Simulation summary

Within r²SCAN, Ag3PSe4 (space group Pmn21) (remark: signs depend on the cell's orientation) is found to have a piezoelectric stress coefficient (e15) of 0.01 C/m², a piezoelectric stress coefficient (e24) of 0.15 C/m², a piezoelectric stress coefficient (e31) of 0.00 C/m², a piezoelectric stress coefficient (e32) of 0.18 C/m² and a piezoelectric stress coefficient (e33) of -0.37 C/m².
BBaFO3Zn (space group P-6) was studied in r²SCAN (remark: signs depend on the cell's orientation), where its piezoelectric stress coefficient (e11) equals 0.25 C/m² and its piezoelectric stress coefficient (e22) equals -0.02 C/m².
Within r²SCAN, BaO6TaV (space group P3) (remark: signs depend on the cell's orientation) is found to have a piezoelectric stress coefficient (e11) of -0.19 C/m², a piezoelectric stress coefficient (e14) of -0.08 C/m², a piezoelectric stress coefficient (e15) of 0.19 C/m², a piezoelectric stress coefficient (e22) of 0.38 C/m², a piezoelectric stress coefficient (e31) of 0.33 C/m² and a piezoelectric stress coefficient (e33) of 0.35 C/m².
Within r2SCAN and HSE06, Al3B4O12Sn (space group R32) (remark: signs depend on the cell's orientation) is found to have a piezoelectric stress coefficient (e11) of -0.04 C/m² and a piezoelectric stress coefficient (e14) of -0.11 C/m².